Calculated properties

(010) orthorhombic Sc3AsS2 surface (space group Immm, No. 71); r2SCAN; electron work function 3.01 eV